DFT results

With DFT (PBE), we obtain for ordered Sn0.5Si0.5O2 (Fmmm, #69) a unit cell volume (48 atoms) of 1120 Å³ and a volume per atom of 23.34 Å³.
With DFT (r2SCAN), we obtain for CaRuPF (P4/nmm) a unit-cell volume (Z = 2) of 126.4 Å³.
With hybrid DFT (HSE06), we obtain for GeTiO4 (Pmc21) (remark: doubtful: it relaxed to a cell whose proportions differ from the given one's by over 8%) a unit cell volume (Z = 2) of 172.2 Å³.
With rev-vdW-DF2, we obtain for ZnAg2C2O6 (P-3, #147) a unit cell volume (Z = 1) of 133.7 Å³ and a volume per atom of 12.15 Å³.
Calculations on MgHgTe2 (P4/mmm) with DFT (PBEsol) yield a conventional cell volume of 106.6 Å³, a number of atoms in the cell of 4 and a volume per atom of 26.64 Å³.
Calculations on Ti3MoWAl (I4/mmm) with r2SCAN+SOC yield a volume of the conventional unit cell (Z = 4) of 384.9 Å³.
Calculations on Sc2CO (R-3m, #166) with DFT (r2SCAN) yield a unit-cell volume (hexagonal axes, Z = 3) of 143.6 Å³.
With rVV10, we obtain for C6H8N3O5Re (P-1, #2) a unit cell volume (Z = 2) of 465.8 Å³.
With DFT (r2SCAN), we obtain for Ga2GeSe (I-42d, #122) a cell volume of 380.0 Å³ and a number of atoms in the cell of 16.
With DFT (r2SCAN), we obtain for ThAu2 (P6/mmm, #191) a conventional cell volume (Z = 1) of 68.22 Å³.
Calculations on Mo4SSe7 (P3m1, #156) with r2SCAN+D3(BJ) yield a unit cell volume of 241.3 Å³ and a number of formula units Z of 1.
Calculations on ordered Zr0.25Ti0.75Ni2 (Immm, #71) with DFT (PBEsol) yield a cell volume (24 atoms) of 299.5 Å³.
With DFT (PBEsol), we obtain for CsHgBiBr3Cl3 (P1, #1) (remark: doubtful: it relaxed to a cell whose proportions differ from the given one's by over 8%) a cell volume V (Z = 1) of 344.7 Å³.
Calculations on PuH2Br6 (C2/c, #15) with r2SCAN+rVV10 yield a unit-cell volume of 1035 Å³ and a number of formula units Z of 4.
Calculations on Mg6In2Ga (P-62m, #189) with DFT (PBEsol) yield a unit-cell volume (Z = 1) of 193.6 Å³ and a volume per atom of 21.51 Å³.
With DFT (PBE), we obtain for GeSiN2O (Cc, #9) a conventional cell volume (20 atoms) of 263.5 Å³ and a volume per atom of 13.18 Å³.
Calculations on SrGeSeO6 (P312, #149) with DFT (PBEsol) yield a unit cell volume (9 atoms) of 113.2 Å³.
Calculations on A15 V3As (Pm-3n, #223) with BEEF-vdW yield a volume of the unit cell of 105.9 Å³, a number of formula units Z of 2 and a volume per atom of 13.24 Å³.
Calculations on Ti2VSi2Ge (Cmmm, #65) with DFT (r2SCAN) yield a volume of the unit cell of 171.5 Å³ and a number of formula units Z of 2.
With DFT (PBEsol), we obtain for InB5N2Sb4 (P3m1, #156) a cell volume V (12 atoms) of 190.8 Å³.
With DFT (r2SCAN), we obtain for ZrGaIn2 (I4/mmm, #139) a volume of the conventional unit cell of 165.0 Å³, a number of atoms in the cell of 8 and a volume per atom of 20.62 Å³.
Calculations on Lu2SbTe (C2/m, #12) with DFT (PBEsol) yield a unit-cell volume (Z = 2) of 214.1 Å³.
With Stillinger-Weber (force field), we obtain for Cd5ZnSe6 (P31m, #157) a cell volume (12 atoms) of 321.7 Å³.
Calculations on TaPt4Ni4 (I4/mmm, #139) with PET-OMat-S (machine-learned potential) yield a conventional cell volume of 249.0 Å³ and a number of formula units Z of 2.
With HSE06+D3, we obtain for Hf2SnS4Se2 (P-3m1, #164) a cell volume (Z = 1) of 217.1 Å³.
Calculations on La5Bi2O12 (C2/m, #12) with DFT (r2SCAN) yield a unit cell volume of 633.5 Å³, a number of atoms in the cell of 38 and a volume per atom of 16.67 Å³.
With DFT (PBEsol), we obtain for LaSiGeNbO8 (I-4m2, #119) a unit cell volume (Z = 2) of 296.4 Å³.
With DFT (r2SCAN), we obtain for Mg2In3TiS8 (R-3m, #166) a unit cell volume (hexagonal axes, Z = 3) of 921.1 Å³ and a volume per atom of 21.93 Å³.
With optB88-vdW, we obtain for potassium hexachloroniobate(V) (P21, #4) a cell volume of 455.3 Å³ and a number of atoms in the cell of 16.
Calculations on europium(II) phosphate (P-3m1, #164) with r2SCAN+rVV10 yield a unit cell volume (Z = 1) of 172.9 Å³.
Calculations on Ta3W2Ru (P4/mmm, #123) with DFT (r2SCAN) yield a volume of the conventional unit cell (6 atoms) of 98.82 Å³.
With SevenNet-0 (machine-learned potential), we obtain for MoRhNi2 (P3m1) a unit cell volume of 52.73 Å³, a number of formula units Z of 1 and a volume per atom of 13.18 Å³.